crystal  symmetry  theory  result
Hf2CuGe2  C2/m  r2SCAN  total spin moment per formula unit 0.00 μB
FePdNi2  P4/mmm  revTPSS  net magnetic moment per formula unit 4.71 μB
aluminum oxyfluoride  I4/mmm  r2SCAN  magnetic moment 0.00 μB/formula unit
Ba4P2O  Cmce  r²SCAN+rVV10  magnetic moment 0.00 μB per formula unit